Simulation summary

formula & symmetry & system & theory & result \\
\hline
Hf2FePtSb2 & I-42d & (110) surface, 8.8 Å film & PET-OMat-S (machine-learned potential) & γ_surf 1.42 J/m² \\
AlZr₃C & Cmcm, No. 63 & - & r2SCAN & Zr RMS displacement per axis at 0 K 0.035 Å; Al RMS displacement per axis at 0 K 0.052 Å; C RMS displacement per axis at 0 K 0.055 Å \\
Ti5CuZn4 & Pmma & - & r2SCAN & incompressibility 116 GPa \\
Ti₂MgScN & P4/mmm, No. 123 & - & r2SCAN & principal EFG component V_zz at the N site 0.63 ×10²¹ V/m²; electric field gradient asymmetry η at the nitrogen nucleus 0.04; abs(C_Q) for N 0.310 MHz; highest nuclear quadrupole resonance frequency of nitrogen 0.236 MHz \\